DFT results

Within r2SCAN+rVV10, Cmcm ZrSi(111) on P63/mmc Ho(0001) is found to have an ideal work of separation (W_sep) of 2.75 J/m^2, a closest atomic contact across the interface of 2.74 Å and a work function of ZrSi minus that of Ho of 0.78 eV. Within r2SCAN+rVV10, chromium disulfide (space group P63/mmc) is found to have an exfoliation energy normalised by in-plane area of 22.1 meV/Å², an exfoliation energy of 62 meV atom⁻¹, a monolayer IP of 6.36 eV and an electron affinity EEA of the free-standing monolayer of 5.56 eV. An O interstitial (O_i) in GaAlO3 (space group Pna21) was studied in r2SCAN with HSE06 band edges (remark: further charges may be stable), where its (0/2−) defect level above the top of the valence band equals 3.42 eV and its (0/2−) defect level below the bottom of the conduction band equals 1.86 eV. Within DFT (LDA), Y2Pt3AuAl2 (space group P3m1) is found to have a formation energy of -1.12 eV per atom. The (001) surface plane of Sr2Cu2ZnO2S2 (space group I4/mmm) (terminated by half a layer of S, with Sr beneath, from the bulk band edges) was studied in DFT (r2SCAN), where its valence band maximum below the vacuum level equals 4.21 eV. Within DFT (r2SCAN), Hf2C (space group R-3m) is found to have a length of lattice vector a of 3.282 Å, a c lattice constant of 15.70 Å, a density of 12.55 g/cm^3 and a mean nearest-neighbour (NN) spacing of 2.262 Å. Within r2SCAN+rVV10, Rb5TlI6 (space group C2/m) is found to have an EFG tensor eigenvalue Vzz for Tl of -0.159 ×10²¹ V/m² and an EFG asymmetry parameter η at the Tl site of 0.17. SrAuCrTe3 (space group P21/m) was studied in r2SCAN+rVV10, where its Fermi-level DOS including spin-orbit effects equals 0.07 per eV per atom. NbW3S2Se6 (space group P3m1) was studied in rVV10, where its lowest zone-centre optic mode frequency (negative when imaginary) equals 14.22 1/cm. Within DFT (r2SCAN), BeSiP2 (space group P-4m2) is found to have a theoretical band-gap energy of 1.21 eV. Within r2SCAN+D3(BJ), AuC6F5 (space group Cmcm) is found to have a b lattice parameter of 11.22 Å, a c lattice constant of 5.421 Å, a density of 3.950 g/cm^3 and a mean nearest-neighbour (NN) spacing of 1.416 Å. LiCd2AlTe4 (space group I-4) was studied in r2SCAN+rVV10, where its occupied Te 5p band center relative to the valence band maximum equals -1.80 eV. Hf(0001)/SrSiO3(10-1) was studied in r2SCAN+rVV10, where its closest atomic contact across the interface equals 2.19 Å and its interfacial dipole shift equals 2.11 eV. K2HfI2Br4 (space group I4/mmm) was studied in r2SCAN+rVV10, where its effective mass of holes in the a–b plane equals 2.6 m_0 and its hole effective mass along the c axis equals 0.61 m_0. Within DFT (r2SCAN), FeNi6Pd2 (space group C2/m) is found to have a modulus of elasticity in shear of 85.9 GPa, an E of 226 GPa, a Poisson ratio (ν) of 0.31, a density of 9.74 g/cm^3, a bulk modulus of elasticity of 203 GPa and an elastic anisotropy (universal index) of 0.85. Within r2SCAN+rVV10, BaS(100)/MgH2(100) is found to have an ideal work of separation (W_sep) of 0.591 J/m^2, a closest atomic contact across the interface of 2.45 Å and an interfacial dipole shift of -2.11 eV. The (100) surface plane of BaMgAu (space group P4/nmm) (d_slab = 13.4 Å) was studied in HSEsol (remark: doubtful: it includes the strain energy of another functional's geometry), where its specific surface energy equals 0.67 J/m^2. Within r2SCAN+rVV10, spinel MgSc2Se4 (space group Fd-3m) is found to have a density of 4.14 g/cm^3, a decomposition energy (negative if stable) of 1 meV atom⁻¹ and a crystal binding energy relative to isolated atoms of 4.84 eV per atom. Ca2PtH4 (space group Pmmn) was studied in r2SCAN shifted to the HSE06 gap, where its refractive index in the long-wavelength limit equals 2.49, its clamped-ion dielectric permittivity ε(∞) equals 6.20, its RI at 589 nm equals 3.26, its optical birefringence (λ → ∞) equals 0.350, its birefringence at 589 nm equals 1.060 and its direct absorption onset at α = 1 μm⁻¹ equals 1.81 eV. LaAg3Zn (space group I4mm) was studied in DFT (r2SCAN), where its R(450 nm) equals 62 %, its R(550 nm) equals 64 %, its R(633 nm) equals 72 % and its R(650 nm) equals 73 %. The (010) surface plane of cobalt phosphosulfide (space group Pmn21) (d_slab = 8.7 Å) was studied in HISS (remark: doubtful), where its work function Φ equals 5.35 eV. Within DFT (r2SCAN), the (310) surface plane of lanthanum disilicate (space group Pnma) is found to have a specific surface energy of 1.03 J/m^2. Zr replacing Pt (Zr_Pt) (site 2 of 2) in TiAl3-type VPt3 (1 of 27 replaced) was studied in DFT (r2SCAN), where its D(E) averaged from about 0.4 eV below to about 0.4 eV above EF equals 0.776 states/eV per atom, its degree of spin polarisation around EF equals 41.78 %, its total magnetization of the cell equals 10.8 Bohr magnetons and its maximum spin magnetic moment on a single atom equals 1.567 Bohr magnetons. Within DFT (r2SCAN), CuAl3P2Se2 (space group P-4m2) is found to have a modulus of elasticity in shear of 39 GPa and an E of 102 GPa.